{"formula": "trigonal CaZn2P2", "sg": "P-3m1", "xc": "r²SCAN", "n-type DOS effective mass [m_e]": 1.2, "electron effective density of states (Nc) at 300 K [per cm³]": 3.4e+19, "splitting between the lowest and second-lowest conduction bands [eV]": 1.55, "m_h* [m_e]": 0.38, "m_dh* [m_e]": 0.70, "valence-band effective DOS at 300 K [per cm³]": 1.5e+19}
{"formula": "tetragonal Pd6AlGe", "sg": "P4/mmm", "xc": "r²SCAN", "magnitude of C_Q(Ge) [MHz]": 3.74, "highest NQR transition frequency for Ge [MHz]": 0.624}
{"formula": "perovskite potassium cobalt fluoride", "xc": "r2SCAN+U", "⟨μ_spin(Co)⟩ including induced moments [μB]": 3}
{"formula": "orthorhombic Ca3CuGe2", "sg": "Pnma", "xc": "r²SCAN", "PDOS(E_F) of calcium 3d orbitals per eV per atom of Ca": 0.31, "PDOS(E_F) of copper 3d orbitals per eV per atom of Cu": 0.24, "PDOS(E_F) of germanium 4s orbitals per eV per atom of Ge": 0.008, "PDOS(E_F) of germanium 4p orbitals per eV per atom of Ge": 1.12}
{"formula": "rhombohedral Ca3N2 (calcium nitride)", "sg": "R-3c", "case": "Si at the N position (SiN)", "xc": "DD-RSH-CAM", "(0/1−) CTL above the VBM [eV]": 1.40, "(0/1−) CTL below the CBM [eV]": 0.62}
{"formula": "tetragonal HoCoC", "sg": "P42/mmc", "xc": "r²SCAN", "remark": "metallic, and in good metals electrons carry most of the heat", "B/G": 2.04, "longitudinal wave speed c_L [km s⁻¹]": 5.16, "transverse sound velocity [km s⁻¹]": 2.81, "average sound velocity [km s⁻¹]": 3.13, "Debye temperature θ_D [K]": 379, "minimum phonon thermal conductivity [W/m-K]": 0.99}
{"formula": "triclinic PtSi3P2", "sg": "P1", "case": "positive charge carriers (holes)", "xc": "r2SCAN + spin-orbit coupling", "remark": "The undoped crystal's own electrons and holes change the coefficient by 10 μV/K or more up to 10¹⁹ per cm³ at 900 K, and the second set's often at heavier doping and lower temperature too. Those values hang on the gap, and on giving electrons and holes the same relaxation time. r2SCAN usually makes a gap too narrow. HSE06 gives these bands a gap of 1.00 eV", "peak relaxation-time-normalized power factor at 300 K with S at least 100 μV K⁻¹ in absolute value [×10¹⁰ W/(m K² s)]": 10}
{"formula": "monoclinic Sr2ZnSi", "sg": "P21/m", "xc": "r²SCAN", "optical absorption per unit volume of a small spherical particle in water between 400 and 700 nm [μm²/μm³]": 22, "optical absorption per unit volume of a small spherical particle in water between 700 and 1350 nm [μm²/μm³]": 4.4}
{"formula": "ZnIn2Te4", "sg": "I-4", "xc": "GGA-PBE", "atomic volume [Å³/atom]": 35}
{"formula": "monoclinic CsRb2TlCl4", "sg": "P2/m", "xc": "PET-OMat-S (machine-learned potential)", "atomic volume [Å³/atom]": 38}
{"formula": "tetragonal Mn7Pd9", "sg": "I4/mmm", "case": "at 600 kelvin", "xc": "r²SCAN", "remark": "metallic, and in good metals electrons carry most of the heat; by PBEsol, their part is 56 W/(m K) at 300 K; the lattice part leaves out scattering by electrons, so may be too high", "a-axis lattice thermal conductivity [W/m-K]": 2.8, "lattice contribution to the b-axis thermal conductivity [W/m-K]": 2.8, "phonon thermal conductivity parallel to c [W/m-K]": 3.1}
{"formula": "MnSb2F12", "sg": "P-1", "xc": "r2SCAN+U+rVV10", "T_CW [K]": -5.5}